DFT results

Crystal; Space group; Functional; Conventional cell volume [Å³]; Number of atoms in the cell
O1 Rb1 Te1 Y1; Pmm2; PET-OMat-S+D3(BJ) (machine-learned potential); 131.8; 4